Calculated properties

| compound | space group | system | theory | remark | result |
|---|---|---|---|---|---|
| hexagonal NaBeAs | No. 194 | +1% (10-10) biaxial strain | r²SCAN | - | static dielectric constant ε_0 11.1 |
| K2TcI4Cl2 | C2/m | - | r2SCAN+rVV10 | - | ΔE_hull 15 meV atom⁻¹; cohesive energy 3.04 eV per atom; density 4.09 g/cm3; formation energy per atom including spin-orbit coupling -1.147 eV per atom |
| rhombohedral YScAl2N4 | No. 160 | - | SevenNet-l3i5 (machine-learned potential) | - | wavenumber of the lowest-lying optical phonon at the Brillouin zone centre (negative if imaginary) 64.36 1/cm |
| monoclinic SiS2 | No. 14 | Mn-for-Si substitution (Mn_Si) | HSE06 | - | (+/0) defect level above the top of the valence band 0.15 eV; (+/0) defect level below the bottom of the conduction band 3.93 eV; (0/-) defect level above the top of the valence band 1.36 eV; (0/-) defect level below the bottom of the conduction band 2.72 eV; (-/2-) defect level above the top of the valence band 2.69 eV; (-/2-) defect level below the bottom of the conduction band 1.40 eV |
| tetragonal MnPd3Al2 | No. 123 | - | r²SCAN | - | V/N 14.5 Å^3/atom |
| trigonal ScAlCO | No. 156 | - | r2SCAN+rVV10 | - | G 129 GPa; Young's modulus (Y) 314 GPa |
| tetragonal Ti2Ni | No. 139 | same cell size and shape as Ti2Pd | MACE-MPA-0 (machine-learned potential) | - | wavenumber of the lowest-lying optical phonon at the Brillouin zone centre (negative if imaginary) 123.2 1/cm |
| orthorhombic La3TaO7 | No. 65 | CB electrons | HSE06 with spin–orbit coupling | - | thermoelectric power (TEP) at room temperature with doping of 1e+18 per cubic centimetre -580 μV K⁻¹; thermoelectric power (TEP) at room temperature with doping of 1e+19 per cubic centimetre -384 μV K⁻¹; thermoelectric power (TEP) at room temperature with doping of 1e+20 per cubic centimetre -201 μV K⁻¹; thermoelectric power (TEP) at room temperature with doping of 1e+21 per cubic centimetre -46 μV K⁻¹ |
| monoclinic Ir2SbAsS2 | No. 4 | shear strain of +2.25% between the [100] and [010] directions | r²SCAN | - | harmonic average of the effective mass of holes over crystal directions 0.507 m_e; elastic strain energy 2.486 meV atom⁻¹; stress in shear 2.014 GPa |
| MnP-type FeAs | No. 62 | - | r²SCAN | - | DOS at E_F 0.075 per eV per atom |
| hexagonal Sc3Mg3Pt2 | No. 189 | - | r²SCAN | - | single-crystal elastic constant C11 126 GPa; single-crystal elastic constant C12 68.9 GPa; single-crystal elastic constant C13 66.2 GPa; single-crystal elastic constant C33 105 GPa; single-crystal elastic constant C44 26.0 GPa |
| monoclinic Tm4O4(BO3)Cl | No. 14 | Mg-for-Tm substitution (Mg_Tm), Wyck. 4e, frac. coords [0.32, 0.61, 0.78] | r2SCAN with HSE06 band edges | further charges may be stable; 4f levels left out | (0/-) defect level above the top of the valence band 1.51 eV; (0/-) defect level below the bottom of the conduction band 5.02 eV |